Hf2SSeTe2 (Imm2) | DFT-PBEsol | theoretical density: 7.312 g/cm3 | mean nearest-neighbour distance: 2.637 angstrom | lattice parameter a: 3.659 angstrom | unit-cell parameter b: 12.03 angstrom | unit-cell parameter c: 7.460 angstrom | average of the 7 shortest interatomic distances from the Hf site: 2.781 angstrom
Ag3SbF8 (C222) | r2SCAN+rVV10 | theoretical density: 5.00 g/cm3
PdGa2O5 (C2/m) | r2SCAN+rVV10 | theoretical density: 5.77 g/cm3 | energy above the lowest-energy combination of other phases: 27 meV per atom | atomization energy per atom: 4.60 eV per atom
Cu5AuGa2Al4O12 (P2/m) | DFT-r2SCAN | theoretical density: 6.35 g/cm3 | energy above the lowest-energy combination of other phases: 33 meV per atom
NaCu4Sb2 (R-3m) | rev-vdW-DF2 | theoretical density: 6.50 g/cm3 | energy above the lowest-energy combination of other phases: 23 meV per atom | electronic density of states at the Fermi level N(EF): 0.26 per eV per atom
PrTbTe2 (R-3m) | r2SCAN+rVV10 | theoretical density: 7.52 g/cm3 | energy above the lowest-energy combination of other phases: 20 meV per atom | electronic density of states at the Fermi level N(EF): 0.53 per eV per atom
La46Mg54 metallic glass | DFT-r2SCAN (remark: a learned potential made the glass) | density (d): 4.240 g/cm3 | average number of nearest neighbors per atom: 12.29 | bond length (mean): 3.502 angstrom | formation energy per atom: -0.020 eV per atom
ScAlBr4Cl2 (C2) | r2SCAN+rVV10 | theoretical density: 3.50 g/cm3 | energy above the lowest-energy combination of other phases: 26 meV per atom | atomization energy per atom: 3.84 eV per atom
Ti2FeRh2CuAl2 (P-4m2) | DFT-r2SCAN | theoretical density: 7.26 g/cm3
CuGeP14 (P-1) | DFT-r2SCAN | theoretical density: 2.62 g/cm3 | atomization energy per atom: 3.48 eV per atom
Sr2AgAl3Ge4 (P-4m2) | DFT-r2SCAN | theoretical density: 5.03 g/cm3
Ba5BiC6H6TeIF10 (P3) | rev-vdW-DF2 | theoretical density: 4.68 g/cm3
Ir2Cu2Ag (C2/m) | DFT-r2SCAN | theoretical density: 14.87 g/cm3 | mean nearest-neighbour distance: 2.644 angstrom | lattice parameter a: 4.699 angstrom | unit-cell parameter b: 2.714 angstrom | unit-cell parameter c: 10.96 angstrom | lattice angle β of the conventional cell: 98.19 deg
chalcopyrite AgAlTe2 | DFT-r2SCAN | theoretical density: 5.27 g/cm3 | energy above the lowest-energy combination of other phases: -46 meV per atom | atomization energy per atom: 3.19 eV per atom
orthorhombic LiTiO(PO4) | r2SCAN+U | theoretical density: 3.22 g/cm3
V2Cu5Pd (C222) | DFT-r2SCAN (remark: not the ground state) | theoretical density: 8.558 g/cm3 | mean nearest-neighbour distance: 2.575 angstrom | lattice parameter a: 5.197 angstrom | unit-cell parameter b: 7.544 angstrom | unit-cell parameter c: 5.207 angstrom | mean bond length at the Pd site for 12-fold coordination: 2.632 angstrom
Co19Zr81 metallic glass | DFT-r2SCAN (remark: a learned potential made the glass) | mass per unit volume: 6.84 g/cm3
Ca2ScMn6Si6 (I4/mmm) | DFT-r2SCAN | theoretical density: 4.11 g/cm3
Fe5Al6 (I4/mmm) | BEEF-vdW | theoretical density: 5.40 g/cm3 | energy above the lowest-energy combination of other phases: 3 meV per atom | electronic density of states at the Fermi level N(EF): 0.48 per eV per atom
MgAl2SiP4 (I-42m) | r2SCAN+rVV10 | theoretical density: 2.32 g/cm3 | energy above the lowest-energy combination of other phases: 8 meV per atom | atomization energy per atom: 4.15 eV per atom
Li7Ti16N24 (Cmmm) | DFT-r2SCAN | theoretical density: 4.29 g/cm3 | energy above the lowest-energy combination of other phases: 49 meV per atom | atomization energy per atom: 5.85 eV per atom | electronic density of states at the Fermi level N(EF): 0.13 per eV per atom
a-Nb0.21Hf0.12Te0.67O2.105 | r2SCAN+rVV10 (remark: a learned potential made the glass) | density (d): 5.678 g/cm3 | elastic modulus (E): 54.421 GPa | avg. CN of cations: 4.660 | bond length (mean): 1.983 angstrom | formation energy per atom: -1.820 eV per atom
TcCCl7 (P-1) | r2SCAN+rVV10 | theoretical density: 2.79 g/cm3 | energy above the lowest-energy combination of other phases: 8 meV per atom | atomization energy per atom: 3.32 eV per atom
BaCa3S4 (Cmmm) | DFT-r2SCAN | theoretical density: 3.116 g/cm3 | mean nearest-neighbour distance: 2.897 angstrom | lattice parameter a: 8.366 angstrom | unit-cell parameter b: 11.80 angstrom | unit-cell parameter c: 4.164 angstrom | average of the 6 shortest interatomic distances from the Ca site: 2.916 angstrom